{"compound": "La3NTeSe", "space_group": "P21/m", "method": "PET-OMAD-S (machine-learned potential)", "remark": "without LO-TO splitting", "top zone-centre optical mode [1/cm]": 520}
{"compound": "Ta2Co2Zn", "space_group": "P4/mbm", "method": "r2SCAN", "remark": "The state that began with all its spins parallel has moments of quite other sizes, and lies 27 meV per spin above this order in r2SCAN, which is far less than in the model. So its spins don't follow the model, and none of these values can be relied on", "TN [K]": 205, "mean-field estimate of the ordering temperature [K]": 298}
{"compound": "Ba2MgP2", "space_group": "Ibam", "system": "neutral interstitial Li atom, 30-atom supercell, elemental reference states", "method": "PBEsol", "ΔEf [eV]": 0.3}
{"compound": "AgGa5Se4S4", "space_group": "P-42m", "method": "r2SCAN", "E_f [eV per atom]": -0.7}
{"compound": "half-Heusler ScNiBi", "method": "PBEsol", "volume per atom [A^3/atom]": 20}
{"compound": "GeTe2S glass", "method": "r2SCAN+rVV10", "remark": "a learned potential made the glass", "density ρ [g/cm³]": 4.578, "elastic modulus [GPa]": 18.9, "mean number of nearest neighbours": 2.54, "avg. bond length [Å]": 2.513, "formation energy per atom [eV per atom]": -0.0554}
{"compound": "Mn5As", "space_group": "Cmmm", "method": "PBEsol", "remark": "doubtful", "density of states within about 0.2 eV of the Fermi energy [states/eV per atom]": 0.890, "spin polarization near the Fermi level [%]": 4.83, "Voigt–Reuss–Hill shear modulus [GPa]": 95.73, "Young's modulus (Voigt–Reuss–Hill average) [GPa]": 249.0, "maximum spin magnetic moment on a single atom [Bohr magnetons]": 2.396, "Poisson's ratio (Voigt–Reuss–Hill average)": 0.300}
{"compound": "cubic perovskite EuPdH3", "system": "(110) facet, terminated by half a layer of H over EuPdH", "method": "r2SCAN", "outward displacement of the outermost H atoms relative to the slab centre [Å]": -0.28}
{"compound": "Ti2W", "space_group": "C2/m", "method": "r2SCAN", "bulk modulus [GPa]": 151}
{"compound": "PdPtAu7", "space_group": "P-31m", "method": "MS2", "remark": "doubtful: it includes the strain energy of another functional's geometry", "E_f [eV per atom]": 0.0}
{"compound": "Sm3Ru2Ge4", "space_group": "C2/m", "method": "r2SCAN", "mean Bader atomic volume of samarium [Å^3]": 19.0, "mean Bader atomic volume of ruthenium [Å^3]": 20.5, "mean Bader atomic volume of germanium [Å^3]": 21.9}
{"compound": "TiW4C5", "space_group": "R-3m", "system": "(01-18) surface", "method": "r2SCAN", "E_surf [J/m²]": 3.6}
{"compound": "CoNb2O6", "space_group": "C2/m", "method": "LDA", "remark": "doubtful: it includes the strain energy of another functional's geometry", "E_f [eV per atom]": -2.3}
{"compound": "CaPdTe", "space_group": "P63/mmc", "method": "HSE06 + SOC", "intrinsic thermopower at 300 K [μV/K]": -34, "intrinsic thermopower at 600 K [μV/K]": 2, "intrinsic thermopower at 900 K [μV/K]": 58}
{"compound": "BaGaGeH", "space_group": "P3m1", "method": "r2SCAN", "remark": "signs depend on the cell's orientation", "piezoelectric stress coefficient e15 [C m⁻²]": 0.23, "piezoelectric stress coefficient e22 [C m⁻²]": 0.07, "piezoelectric stress coefficient e31 [C m⁻²]": -0.41, "piezoelectric stress coefficient e33 [C m⁻²]": 0.20}
{"compound": "Ti2TlC", "space_group": "P63/mmc", "system": "spin-orbit: if heavy", "method": "the bands' velocities (r2SCAN, with PBEsol's spin-orbit correction)", "unscreened plasma frequency ωp from the r²SCAN functional [eV]": 3.46}
{"compound": "RbGaCl4", "space_group": "Pnma", "method": "HSE06", "theoretical band gap [eV]": 6.1}
{"compound": "Sr7Pt3", "space_group": "Pnma", "method": "r2SCAN", "optical dielectric constant (real part, 633 nm)": -5.7, "dielectric loss factor ε″ at 633 nm wavelength": 11}
{"compound": "γ-CaSO4", "space_group": "P6222", "system": "at T = 300 K", "method": "r2SCAN", "frequency at which the normalised accumulated lattice thermal conductivity reaches 50% [1/cm]": 61, "frequency at which the normalised accumulated lattice thermal conductivity reaches 90% [1/cm]": 174}
{"compound": "P-6m2 NbN(10-10) on R-3m CaCN2(01-12)", "method": "r2SCAN+rVV10", "remark": "this method failed a lab check: work of separation", "work of separation [J/m²]": 0.75}
{"compound": "Zn2P2S6", "space_group": "C2/m", "system": "(110) facet, terminated by S over Zn, S, S and P, from the bulk band edges", "method": "r2SCAN+rVV10", "E_vac − E_VBM [eV]": 6.1}
{"compound": "ZnIn2Te3Se", "space_group": "P1", "method": "r2SCAN+rVV10", "elastic constant C11 [GPa]": 47.3, "elastic constant C12 [GPa]": 27.5, "elastic constant C13 [GPa]": 25.1, "elastic constant C22 [GPa]": 48.1, "elastic constant C23 [GPa]": 25.1, "elastic constant C33 [GPa]": 46.9}
{"compound": "Ca2Pd3Au3", "space_group": "Pmmm", "method": "r2SCAN", "plasma frequency ωp [eV]": 4.61, "rms band velocity at the Fermi level [×10⁵ m/s]": 9.44, "ρλ [×10⁻¹⁶ Ω m²]": 22.7, "smallest intraband plasma frequency [eV]": 4.49, "maximum Drude plasma frequency [eV]": 4.81, "ρ × λ (best axis) [×10⁻¹⁶ Ω m²]": 21.1}
{"compound": "C14 MoBe2", "space_group": "P63/mmc", "method": "r2SCAN", "G [GPa]": 163, "Young's modulus E [GPa]": 387}
{"compound": "PrVGe3", "space_group": "P63/mmc", "method": "r2SCAN", "N_5d(EF) of Pr in states/(eV·Pr atom)": 0.057, "N_3d(EF) of V in states/(eV·V atom)": 0.45, "N_4s(EF) of Ge in states/(eV·Ge atom)": 0.002, "N_4p(EF) of Ge in states/(eV·Ge atom)": 0.059}
{"compound": "CaTi2O4-type MgCr2O4", "method": "r2SCAN+U", "Mg rms displacement from equilibrium along a, ⟨u_a²⟩^(1/2), at 298 K [Å]": 0.069, "rms displacement of Mg along the b axis at 298 K [Å]": 0.072, "rms displacement of Mg along c at 298 K [Å]": 0.120, "Cr rms displacement from equilibrium along a, ⟨u_a²⟩^(1/2), at 298 K [Å]": 0.054, "rms displacement of Cr along the b axis at 298 K [Å]": 0.051, "rms displacement of Cr along c at 298 K [Å]": 0.054}
{"compound": "HfGeO4", "space_group": "I41/amd", "system": "at T = 600 K", "method": "r2SCAN", "frequency below which phonons contribute 50% of κL in 100 nm grains [1/cm]": 91, "frequency below which phonons contribute 90% of κL in 100 nm grains [1/cm]": 332}
{"compound": "C15H10F2O", "space_group": "P-1", "method": "r2SCAN+rVV10", "electric field gradient Vzz at O [×10²¹ V/m²]": -17.2, "ηQ(O)": 0.14, "O NQCC (absolute value) [MHz]": 10.6, "highest NQR transition frequency for O [MHz]": 3.18}
{"compound": "6H-Ba3SrTa2O9", "system": "+2.4% biaxial strain parallel to (0001)", "method": "DD-r2SCANH", "theoretical minimum direct band gap [eV]": 6.669}
{"compound": "Tl2Sc3Te6", "space_group": "C2/m", "method": "r2SCAN", "E_f [eV per atom]": -1.1}
{"compound": "L12 Fe3Ge", "method": "r2SCAN", "optical dielectric constant (real part, 633 nm)": -7.6, "dielectric loss factor ε″ at 633 nm wavelength": 23}
{"compound": "Th2Cu2Pb", "space_group": "P4/mbm", "method": "the RPA on the volume (on r2SCAN's orbitals)", "V0 (RPA) [A^3/atom]": 23.25}